Formula; Symmetry; Functional; Result
Cd₂ZnSTe₂; No. 156; PBE; "unit cell volume 184.1 Å³; number of atoms in the cell 6"
WPt₅; No. 189; OFR2; "unit cell volume 90.71 Å³; number of atoms in the cell 6"
Y₂ZrPt₂; No. 127; r2SCAN; "unit cell volume 226.7 Å³; number of atoms in the cell 10; volume per atom 22.67 Å³"
Hf₃TaS₂Se₆; No. 10; LDA; unit cell volume (Z = 1) 264.7 Å³
C₄H₄GaI₃N₂; No. 2; r2SCAN+D3(BJ); unit cell volume (Z = 2) 545.3 Å³
Sc2BiSe; R-3m; r2SCAN; "unit cell volume (hexagonal axes) 282.6 Å³; number of formula units Z 3; volume per atom 23.55 Å³"
Ba₄AuVO₆; No. 63; PBE+U; "unit cell volume 945.1 Å³; number of atoms in the cell 48; volume per atom 19.69 Å³"
KNa₃Se₂; No. 115; AM05; unit cell volume (6 atoms) 177.2 Å³
Zr2WS6; C2/m; LDA; unit cell volume (Z = 2) 341.6 Å³
ZrNbFe₂AsP; No. 31; r2SCAN; unit cell volume (Z = 2) 165.5 Å³
TaCr₅N₆; No. 187; PET-OMAD-S (machine-learned potential); "unit cell volume 100.5 Å³; number of formula units Z 1"
Ge3Se2S; Amm2; r2SCAN+rVV10; "unit cell volume 276.3 Å³; number of formula units Z 2"